LuRhF6 (Fm-3m) by r²SCAN with spin–orbit coupling -> spin-orbit split-off energy 0.24 eV, hole-band spin splitting 0.00 meV, spin-splitting coefficient α_VB 0.00 eV Å, conduction-electron spin splitting 0.00 meV, CB spin-splitting coefficient α 0.00 eV Å
Mg6Sn2Ge (P-3m1) by r²SCAN with spin–orbit coupling -> spin-orbit split-off energy 0.42 eV, hole-band spin splitting 0.00 meV, spin-splitting coefficient α_VB 0.00 eV Å, conduction-electron spin splitting 0.00 meV, CB spin-splitting coefficient α 0.00 eV Å
SrYCuSe3 (Cmcm) by r²SCAN with spin–orbit coupling -> spin-orbit split-off energy 0.19 eV, hole-band spin splitting 0.00 meV, spin-splitting coefficient α_VB 0.00 eV Å, conduction-electron spin splitting 0.00 meV, CB spin-splitting coefficient α 0.00 eV Å
Ca6ZrO8 (Fm-3m) by r²SCAN with spin–orbit coupling -> spin-orbit split-off energy 0.052 eV, hole-band spin splitting 0.00 meV, spin-splitting coefficient α_VB 0.00 eV Å, conduction-band split-off energy 0.017 eV, conduction-electron spin splitting 0.00 meV
Ca5TeSe4 (I4/m) by r²SCAN with spin–orbit coupling -> spin-orbit split-off energy 0.53 eV, hole-band spin splitting 0.00 meV, spin-splitting coefficient α_VB 0.00 eV Å, conduction-electron spin splitting 0.00 meV, CB spin-splitting coefficient α 0.00 eV Å
KAg3ZrS4 (P-43m) by r²SCAN with spin–orbit coupling -> spin-orbit split-off energy 0.071 eV, hole-band spin splitting 0.00 meV, conduction-electron spin splitting 0.00 meV
chalcopyrite AgGaSe2 by r²SCAN with spin–orbit coupling -> spin-orbit split-off energy 0.22 eV, hole-band spin splitting 26 meV, spin-splitting coefficient α_VB 0.39 eV Å, conduction-electron spin splitting 0.00 meV, CB spin-splitting coefficient α 0.09 eV Å
ZnInGaS4 (I-4) by r²SCAN with spin–orbit coupling -> spin-orbit split-off energy 0.073 eV, hole-band spin splitting 0.00 meV, conduction-electron spin splitting 0.00 meV
9R-ZnS by r²SCAN with spin–orbit coupling -> spin-orbit split-off energy 0.055 eV, hole-band spin splitting 0.00 meV, conduction-electron spin splitting 0.00 meV
Be4B6O12S (I-43m) by r²SCAN with spin–orbit coupling -> spin-orbit split-off energy 0.056 eV, hole-band spin splitting 0.00 meV, conduction-electron spin splitting 0.00 meV
BaSrCdAsP (Cmc21) by r²SCAN with spin–orbit coupling -> spin-orbit split-off energy 0.15 eV, hole-band spin splitting 0.00 meV, spin-splitting coefficient α_VB 0.13 eV Å, conduction-electron spin splitting 0.00 meV